DFT results

compound & symmetry & theory & result \\
\hline
Y$_{2}$GeSi$_{2}$ & Immm, orthorhombic & r2SCAN meta-GGA & main component V$_{zz}$ of the EFG tensor at Si -4.62 ×10²¹ V/m²; Si-site field-gradient asymmetry parameter 0.43 \\
Sc2VMoO6 & R3 & r²SCAN+U & main component V$_{zz}$ of the EFG tensor at V 8.10 ×10²¹ V/m²; V-site field-gradient asymmetry parameter 0.00; magnitude of e²qQ/h at the V site 10.2 MHz; highest-frequency V NQR line 2.18 MHz; main component V$_{zz}$ of the EFG tensor at Mo 0.38 ×10²¹ V/m²; Mo-site field-gradient asymmetry parameter 0.00 \\
Zr$_{3}$Ni$_{4}$As$_{4}$ & I$\bar{4}$2m, tetragonal & r2SCAN meta-GGA & main component V$_{zz}$ of the EFG tensor at Ni -2.37 ×10²¹ V/m²; Ni-site field-gradient asymmetry parameter 0.33; magnitude of e²qQ/h at the Ni site 9.28 MHz; highest-frequency Ni NQR line 4.72 MHz \\
C$_{4}$H$_{14}$CoN$_{2}$O$_{6}$P$_{2}$ & C2/c, monoclinic & r²SCAN+rVV10 & main component V$_{zz}$ of the EFG tensor at N -3.68 ×10²¹ V/m²; N-site field-gradient asymmetry parameter 0.92; magnitude of e²qQ/h at the N site 1.82 MHz; highest-frequency N NQR line 1.78 MHz; main component V$_{zz}$ of the EFG tensor at Co 1.27 ×10²¹ V/m²; Co-site field-gradient asymmetry parameter 0.44 \\
YSc$_{3}$Mg$_{12}$ & P4/mmm, tetragonal & r2SCAN meta-GGA & main component V$_{zz}$ of the EFG tensor at Y 1.18 ×10²¹ V/m²; Y-site field-gradient asymmetry parameter 0.00 \\
Zr$_{4}$IrZn & I422, tetragonal & r2SCAN meta-GGA & main component V$_{zz}$ of the EFG tensor at Zr -7.27 ×10²¹ V/m²; Zr-site field-gradient asymmetry parameter 0.97; magnitude of e²qQ/h at the Zr site 30.9 MHz; highest-frequency Zr NQR line 8.22 MHz; main component V$_{zz}$ of the EFG tensor at Zn -0.06 ×10²¹ V/m²; Zn-site field-gradient asymmetry parameter 0.00 \\
K$_{2}$RuOF$_{4}$ & Pbam, orthorhombic & r2SCAN meta-GGA & main component V$_{zz}$ of the EFG tensor at K 1.49 ×10²¹ V/m²; K-site field-gradient asymmetry parameter 0.80; magnitude of e²qQ/h at the K site 2.18 MHz; highest-frequency K NQR line 1.20 MHz; main component V$_{zz}$ of the EFG tensor at Ru 1.85 ×10²¹ V/m²; Ru-site field-gradient asymmetry parameter 0.33 \\
MgRuAl$_{11}$ & C2/m, monoclinic & r2SCAN meta-GGA & main component V$_{zz}$ of the EFG tensor at Mg -0.61 ×10²¹ V/m²; Mg-site field-gradient asymmetry parameter 0.45; magnitude of e²qQ/h at the Mg site 2.94 MHz; highest-frequency Mg NQR line 0.852 MHz; main component V$_{zz}$ of the EFG tensor at Ru 0.96 ×10²¹ V/m²; Ru-site field-gradient asymmetry parameter 0.34 \\
PdTi$_{3}$Te$_{6}$ & R$\bar{3}$, rhombohedral & r2SCAN meta-GGA & main component V$_{zz}$ of the EFG tensor at Pd 0.22 ×10²¹ V/m²; Pd-site field-gradient asymmetry parameter 0.00; magnitude of e²qQ/h at the Pd site 3.44 MHz; highest-frequency Pd NQR line 1.03 MHz; main component V$_{zz}$ of the EFG tensor at Te 14.6 ×10²¹ V/m²; Te-site field-gradient asymmetry parameter 0.37 \\
SrAg$_{2}$SnS$_{4}$ & I222, orthorhombic & r2SCAN meta-GGA & main component V$_{zz}$ of the EFG tensor at Ag -13.8 ×10²¹ V/m²; Ag-site field-gradient asymmetry parameter 0.78; main component V$_{zz}$ of the EFG tensor at Sr -2.38 ×10²¹ V/m²; Sr-site field-gradient asymmetry parameter 0.21; magnitude of e²qQ/h at the Sr site 17.6 MHz; highest-frequency Sr NQR line 2.92 MHz \\
Sc2FeGeSi & C2/m & r2SCAN meta-GGA & main component V$_{zz}$ of the EFG tensor at Si 2.47 ×10²¹ V/m²; Si-site field-gradient asymmetry parameter 0.21 \\
CuCoF7 & Imma & r²SCAN+U & main component V$_{zz}$ of the EFG tensor at Cu -2.37 ×10²¹ V/m²; Cu-site field-gradient asymmetry parameter 0.37; magnitude of e²qQ/h at the Cu site 12.6 MHz; highest-frequency Cu NQR line 6.43 MHz; main component V$_{zz}$ of the EFG tensor at Co 17.9 ×10²¹ V/m²; Co-site field-gradient asymmetry parameter 0.16 \\
BaAu$_{4}$Ga$_{4}$ & P4$_{2}$/nmc, tetragonal & r2SCAN meta-GGA & main component V$_{zz}$ of the EFG tensor at Ba -5.76 ×10²¹ V/m²; Ba-site field-gradient asymmetry parameter 0.00; magnitude of e²qQ/h at the Ba site 32.9 MHz; highest-frequency Ba NQR line 16.4 MHz; main component V$_{zz}$ of the EFG tensor at Ga 1.89 ×10²¹ V/m²; Ga-site field-gradient asymmetry parameter 0.00 \\
MgRh$_{4}$Zn$_{2}$Si & P4/mmm, tetragonal & r2SCAN meta-GGA & main component V$_{zz}$ of the EFG tensor at Mg -0.07 ×10²¹ V/m²; Mg-site field-gradient asymmetry parameter 0.00; magnitude of e²qQ/h at the Mg site 0.339 MHz; highest-frequency Mg NQR line 0.102 MHz; main component V$_{zz}$ of the EFG tensor at Rh -2.09 ×10²¹ V/m²; Rh-site field-gradient asymmetry parameter 0.59 \\
Cu$_{3}$GeF$_{8}$ & C222, orthorhombic & r²SCAN+U & main component V$_{zz}$ of the EFG tensor at Ge 2.61 ×10²¹ V/m²; Ge-site field-gradient asymmetry parameter 0.61; magnitude of e²qQ/h at the Ge site 12.4 MHz; highest-frequency Ge NQR line 2.00 MHz \\
TlAcMnSe3 & P21/m & r²SCAN+rVV10 & main component V$_{zz}$ of the EFG tensor at Ac 16.7 ×10²¹ V/m²; Ac-site field-gradient asymmetry parameter 0.14 \\
KLiMnSe$_{2}$ & I$\bar{4}$m2, tetragonal & r2SCAN meta-GGA & main component V$_{zz}$ of the EFG tensor at K -0.064 ×10²¹ V/m²; K-site field-gradient asymmetry parameter 0.02; magnitude of e²qQ/h at the K site 0.093 MHz; highest-frequency K NQR line 0.047 MHz; main component V$_{zz}$ of the EFG tensor at Li -0.006 ×10²¹ V/m²; Li-site field-gradient asymmetry parameter 0.03 \\
AgMgCl$_{4}$ & P2$_{1}$/c, monoclinic & r²SCAN+rVV10 & main component V$_{zz}$ of the EFG tensor at Ag -10.4 ×10²¹ V/m²; Ag-site field-gradient asymmetry parameter 0.25; main component V$_{zz}$ of the EFG tensor at Mg -0.83 ×10²¹ V/m²; Mg-site field-gradient asymmetry parameter 0.39; magnitude of e²qQ/h at the Mg site 3.99 MHz; highest-frequency Mg NQR line 1.16 MHz \\
ZnCoF$_{5}$ & P2$_{1}$/c, monoclinic & r²SCAN+U & main component V$_{zz}$ of the EFG tensor at Zn -5.25 ×10²¹ V/m²; Zn-site field-gradient asymmetry parameter 0.71; magnitude of e²qQ/h at the Zn site 15.5 MHz; highest-frequency Zn NQR line 4.30 MHz; main component V$_{zz}$ of the EFG tensor at Co 18.5 ×10²¹ V/m²; Co-site field-gradient asymmetry parameter 0.17 \\
BaAg$_{2}$AlS$_{4}$ & I222, orthorhombic & r2SCAN meta-GGA & main component V$_{zz}$ of the EFG tensor at Al -0.24 ×10²¹ V/m²; Al-site field-gradient asymmetry parameter 0.87; magnitude of e²qQ/h at the Al site 0.866 MHz; highest-frequency Al NQR line 0.234 MHz; main component V$_{zz}$ of the EFG tensor at S -9.01 ×10²¹ V/m²; S-site field-gradient asymmetry parameter 0.92 \\
ScZrAl$_{2}$ & Cmmm, orthorhombic & r2SCAN meta-GGA & main component V$_{zz}$ of the EFG tensor at Sc -1.40 ×10²¹ V/m²; Sc-site field-gradient asymmetry parameter 0.14; magnitude of e²qQ/h at the Sc site 7.47 MHz; highest-frequency Sc NQR line 1.60 MHz; main component V$_{zz}$ of the EFG tensor at Zr -3.90 ×10²¹ V/m²; Zr-site field-gradient asymmetry parameter 0.12 \\
Ti$_{2}$Fe$_{2}$RhIrAl$_{2}$ & P$\bar{4}$m2, tetragonal & r2SCAN meta-GGA & main component V$_{zz}$ of the EFG tensor at Ti 0.82 ×10²¹ V/m²; Ti-site field-gradient asymmetry parameter 0.96; magnitude of e²qQ/h at the Ti site 4.89 MHz; highest-frequency Ti NQR line 0.943 MHz; main component V$_{zz}$ of the EFG tensor at Rh 0.38 ×10²¹ V/m²; Rh-site field-gradient asymmetry parameter 0.00 \\
NpPO4 & P21/c & r²SCAN+U & main component V$_{zz}$ of the EFG tensor at P -0.83 ×10²¹ V/m²; P-site field-gradient asymmetry parameter 0.54 \\
CsEuTaS4 & P21/m & r²SCAN+rVV10 & main component V$_{zz}$ of the EFG tensor at Cs 4.58 ×10²¹ V/m²; Cs-site field-gradient asymmetry parameter 0.71; magnitude of e²qQ/h at the Cs site 0.380 MHz; highest-frequency Cs NQR line 0.077 MHz; main component V$_{zz}$ of the EFG tensor at Eu 8.66 ×10²¹ V/m²; Eu-site field-gradient asymmetry parameter 0.59 \\
ordered Cs$_{0.5}$Na$_{0.5}$SnBr$_{3}$ & R3, rhombohedral & r²SCAN+rVV10 & main component V$_{zz}$ of the EFG tensor at Cs 4.18 ×10²¹ V/m²; Cs-site field-gradient asymmetry parameter 0.00; magnitude of e²qQ/h at the Cs site 0.347 MHz; highest-frequency Cs NQR line 0.074 MHz; main component V$_{zz}$ of the EFG tensor at Na 0.09 ×10²¹ V/m²; Na-site field-gradient asymmetry parameter 0.00 \\
Ag$_{3}$FeBr$_{2}$F$_{6}$ & C2, monoclinic & r²SCAN+U & main component V$_{zz}$ of the EFG tensor at Fe 1.93 ×10²¹ V/m²; Fe-site field-gradient asymmetry parameter 0.36; main component V$_{zz}$ of the EFG tensor at Br 21.4 ×10²¹ V/m²; Br-site field-gradient asymmetry parameter 0.86; magnitude of e²qQ/h at the Br site 160 MHz; highest-frequency Br NQR line 89.1 MHz \\
Rb2HgI2F2 & I4/mmm & r²SCAN+rVV10 & main component V$_{zz}$ of the EFG tensor at Rb 3.94 ×10²¹ V/m²; Rb-site field-gradient asymmetry parameter 0.00; magnitude of e²qQ/h at the Rb site 12.7 MHz; highest-frequency Rb NQR line 6.37 MHz; main component V$_{zz}$ of the EFG tensor at I 50.4 ×10²¹ V/m²; I-site field-gradient asymmetry parameter 0.00 \\
Cu2MgO4 & I41/a & r2SCAN meta-GGA & main component V$_{zz}$ of the EFG tensor at Cu -9.51 ×10²¹ V/m²; Cu-site field-gradient asymmetry parameter 0.32; magnitude of e²qQ/h at the Cu site 50.6 MHz; highest-frequency Cu NQR line 25.7 MHz; main component V$_{zz}$ of the EFG tensor at Mg 0.86 ×10²¹ V/m²; Mg-site field-gradient asymmetry parameter 0.00 \\
TlSbCl$_{6}$ & C2/c, monoclinic & r²SCAN+rVV10 & main component V$_{zz}$ of the EFG tensor at Tl -1.10 ×10²¹ V/m²; Tl-site field-gradient asymmetry parameter 0.00; main component V$_{zz}$ of the EFG tensor at Sb 1.25 ×10²¹ V/m²; Sb-site field-gradient asymmetry parameter 0.13; magnitude of e²qQ/h at the Sb site 16.4 MHz; highest-frequency Sb NQR line 4.90 MHz \\
LiO2 & P21/c & r2SCAN meta-GGA & main component V$_{zz}$ of the EFG tensor at Li 0.16 ×10²¹ V/m²; Li-site field-gradient asymmetry parameter 0.43; magnitude of e²qQ/h at the Li site 0.153 MHz; highest-frequency Li NQR line 0.079 MHz \\
ordered ZnGe$_{0.5}$Si$_{0.5}$As$_{2}$ & I$\bar{4}$2m, tetragonal & r2SCAN meta-GGA & main component V$_{zz}$ of the EFG tensor at Zn -1.17 ×10²¹ V/m²; Zn-site field-gradient asymmetry parameter 0.00; magnitude of e²qQ/h at the Zn site 3.46 MHz; highest-frequency Zn NQR line 1.04 MHz; main component V$_{zz}$ of the EFG tensor at Ge 0.73 ×10²¹ V/m²; Ge-site field-gradient asymmetry parameter 0.00 \\
YBiO3 & R-3 & r2SCAN meta-GGA & main component V$_{zz}$ of the EFG tensor at Y 3.00 ×10²¹ V/m²; Y-site field-gradient asymmetry parameter 0.00; main component V$_{zz}$ of the EFG tensor at Bi -38.2 ×10²¹ V/m²; Bi-site field-gradient asymmetry parameter 0.00; magnitude of e²qQ/h at the Bi site 390 MHz; highest-frequency Bi NQR line 65.0 MHz \\